Cu2O in Pn-3m by PBEsol -> conventional cell volume (6 atoms) 75.81 Å³
AsI3 in R-3 by HSEsol -> conventional cell volume (hexagonal axes, 24 atoms) 923.5 Å³
ordered Hg0.5Cd0.5O in Pnnm by r2SCAN+rVV10 -> conventional cell volume 117.5 Å³, number of atoms in the cell 8
NbPo2H in R3m by rev-vdW-DF2 -> conventional cell volume (hexagonal axes) 271.6 Å³, number of atoms in the cell 12
V6IrPt in Pm-3 by r2SCAN -> conventional cell volume (Z = 1) 108.5 Å³
ZrH4 in Cmcm by PBEsol -> conventional cell volume 192.7 Å³, number of atoms in the cell 20
Nb2Co3Rh3 in Pmmm by r2SCAN -> conventional cell volume 107.7 Å³, number of formula units Z 1
CdHgSSe in R3m by PET-OMat-S (machine-learned potential) -> conventional cell volume (hexagonal axes) 341.1 Å³, number of formula units Z 3, volume per atom 28.43 Å³
CsInSb4 in C2/c by r2SCAN+rVV10 -> conventional cell volume (24 atoms) 965.8 Å³
Al2Si4Se11 in P-1 by SevenNet-l3i5+D3(BJ) (machine-learned potential) -> conventional cell volume 452.8 Å³, number of atoms in the cell 17, volume per atom 26.64 Å³
rock-salt GdO by r2SCAN -> conventional cell volume (Z = 4) 115.8 Å³
VNBr2 in C2/m by r2SCAN+rVV10 -> conventional cell volume 362.9 Å³, number of atoms in the cell 16
VZn3 in Pm-3m by rSCAN -> conventional cell volume 53.84 Å³, number of formula units Z 1, volume per atom 13.46 Å³
TaNbMoB6 in P-6m2 by r2SCAN -> conventional cell volume (9 atoms) 81.45 Å³
LuScP2 in P4/mmm by PBE -> conventional cell volume 80.22 Å³, number of atoms in the cell 4
W3Co2Al in P4/mmm by r2SCAN -> conventional cell volume (Z = 13) 1089 Å³
Li4NCl in R-3m by r2SCAN -> conventional cell volume (hexagonal axes) 224.8 Å³, number of formula units Z 3, volume per atom 12.49 Å³
MnFeCo3Ni3 in Pmmm by LDA -> conventional cell volume (8 atoms) 80.46 Å³
Cs2PaBr2Cl4 in C2/m by r2SCAN+rVV10 -> conventional cell volume (18 atoms) 608.6 Å³, volume per atom 33.81 Å³
TlPtF3 in Pm-3m by BLYP -> conventional cell volume 89.35 Å³, number of atoms in the cell 5
Lu4Nb3SbO16 in C2 by r2SCAN -> conventional cell volume (48 atoms) 572.6 Å³
Y4NiIn in F-43m by r2SCAN -> conventional cell volume 2518 Å³, number of atoms in the cell 96, volume per atom 26.23 Å³
HfPbO4 in Cmmm by MS-B86bl -> conventional cell volume (12 atoms) 162.7 Å³, volume per atom 13.56 Å³
KBiSn2O6 in R3 by optB88-vdW -> conventional cell volume (hexagonal axes) 427.9 Å³, number of formula units Z 3